DFT results

At the DD-RSH-CAM level, Ag vacancy in La3AgSiSe7 (P63) shows a transition level ε(+/0) measured from the VBM of 0.35 eV, a transition level ε(+/0) measured down from the CBM of 2.18 eV, a transition level ε(0/-) measured from the VBM of 0.66 eV and a transition level ε(0/-) measured down from the CBM of 1.87 eV. According to PET-OMat-S (machine-learned potential), trigonal Ag2B (P-3m1) has a frequency of the lowest Γ-point optical mode (negative values denote imaginary frequencies) of 35.66 cm-1.